First-principles data

When zinc-blende CdS (space group F-43m) is calculated with r²SCAN+rVV10, the cohesive energy per atom is 2.99 eV/atom. In the lab, CdS (P63mc) shows a cohesive energy of 2.84 eV per atom (heats of formation). When hcp Y (space group P63/mmc) is calculated with r²SCAN+rVV10, the cohesive energy per atom is 4.34 eV/atom. Experimentally, it has a cohesive energy of 424.7 kJ/mol (heat of sublimation at 298 K).